Task: estimate the PBE0 result for a F_O-Sr_Zr pair in monoclinic zirconium oxide (remark: the host may rearrange around F_O–Sr_Zr(+2); the host may rearrange around F_O–Sr_Zr(+1)).
Answer: charge-state transition level (2+/+) referenced to the VBM 0.82 eV

Task: estimate the r2SCAN with HSE06 band edges result for the point defect Ag_Ta in TaAgS₃ (#63) (remark: further charges may be stable).
Answer: charge-state transition level (0/-) referenced to the VBM 0.02 eV, charge-state transition level (0/-) under the CBM 0.36 eV, charge-state transition level (-/2-) referenced to the VBM 0.09 eV and charge-state transition level (-/2-) under the CBM 0.30 eV

Task: estimate the r2SCAN+rVV10 with HSE06 band edges result for the point defect Alᵢ in Al₂BaTe₄ (#125) (remark: further charges may be stable).
Answer: charge-state transition level (2+/+) referenced to the VBM 0.22 eV and charge-state transition level (2+/+) under the CBM 2.03 eV

Q: What does HSE06 give for an Al_Hf-Ta_Hf pair in hafnium dioxide (HfO₂) (#29)?
A: The charge-state transition level (-/2-) referenced to the VBM is 5.34 eV and the charge-state transition level (-/2-) under the CBM is 0.75 eV.

Task: estimate the HSE06 result for interstitial Ga in InGa2Sb3 (Cc) (remark: further charges may be stable).
Answer: charge-state transition level (+/0) referenced to the VBM 0.64 eV and charge-state transition level (+/0) under the CBM 0.00 eV

Q: What does r2SCAN give for C on B's site next to N on B's site in h-BN (P63/mmc) (remark: some electrons of C_B–N_B(-2) may be the host's own)?
A: The charge-state transition level (-/2-) referenced to the VBM is 4.41 eV.

Task: estimate the r2SCAN result for a Hf_Al-Hᵢ pair in alpha-aluminium oxide (#167).
Answer: charge-state transition level (2+/0) referenced to the VBM 3.37 eV, charge-state transition level (0/-) referenced to the VBM 6.79 eV and charge-state transition level (-/2-) referenced to the VBM 7.27 eV

Task: estimate the HSE06 result for the point defect Zr_Al in a-Al₂MgO₄ (mean over sites) (remark: this method failed its lab check; a learned potential made the glass).
Answer: charge-state transition level (+/0) referenced to the VBM 5.15 eV, charge-state transition level (+/0) under the CBM 0.02 eV, charge-state transition level (0/-) referenced to the VBM 4.45 eV, charge-state transition level (0/-) under the CBM 0.73 eV, charge-state transition level (+/-) referenced to the VBM 4.80 eV and charge-state transition level (+/-) under the CBM 0.37 eV

Q: What does HSE06 give for the point defect H_O in a-InGaZnO₄ (mean over sites) (remark: this method failed its lab check; a learned potential made the glass; only 1 of 6 sites gave a value)?
A: The charge-state transition level (+/-) referenced to the VBM is 3.53 eV and the charge-state transition level (+/-) under the CBM is -0.76 eV.

Q: What does DD-RSH-CAM give for the point defect P_O in cassiterite (stannic oxide) (remark: further charges may be stable)?
A: The charge-state transition level (3+/+) referenced to the VBM is 3.34 eV, the charge-state transition level (3+/+) under the CBM is 0.81 eV, the charge-state transition level (+/0) referenced to the VBM is 3.73 eV, the charge-state transition level (+/0) under the CBM is 0.41 eV, the charge-state transition level (0/-) referenced to the VBM is 4.03 eV and the charge-state transition level (0/-) under the CBM is 0.11 eV.

Task: estimate the HSE06 result for F on O's site in BaZn2Si2O7 (Cmcm) (site 16h at 0.13 0.31 0.54).
Answer: charge-state transition level (+/-) referenced to the VBM 4.53 eV and charge-state transition level (+/-) under the CBM 0.74 eV

Q: What does HSE06 give for the point defect In_P in In₂Ba₃P₄ (#15) (site 8f at 0.12 0.33 0.03) (remark: further charges may be stable)?
A: The charge-state transition level (-/2-) referenced to the VBM is 1.61 eV and the charge-state transition level (-/2-) under the CBM is 0.21 eV.

Task: estimate the DD-RSH-CAM result for the point defect V_S in ordered GeTe₀.₈S₀.₂ (#44) (remark: further charges may be stable).
Answer: charge-state transition level (0/-) referenced to the VBM 0.00 eV, charge-state transition level (0/-) under the CBM 0.37 eV, charge-state transition level (-/2-) referenced to the VBM 0.00 eV and charge-state transition level (-/2-) under the CBM 0.37 eV

Task: estimate the DD-RSH-CAM result for the point defect Te_Zn in defect chalcopyrite zinc gallium telluride.
Answer: charge-state transition level (-/2-) referenced to the VBM 1.59 eV and charge-state transition level (-/2-) under the CBM 0.37 eV

Task: estimate the HSE06 result for the point defect Prᵢ in praseodymium indate perovskite (remark: further charges may be stable; 4f levels left out).
Answer: charge-state transition level (2+/+) referenced to the VBM 2.94 eV, charge-state transition level (2+/+) under the CBM 1.26 eV, charge-state transition level (+/0) referenced to the VBM 4.19 eV and charge-state transition level (+/0) under the CBM 0.01 eV

Task: estimate the HSE06 result for the point defect Hᵢ in Y₂TeSe₂ (#71).
Answer: charge-state transition level (+/-) referenced to the VBM 1.45 eV and charge-state transition level (+/-) under the CBM 0.69 eV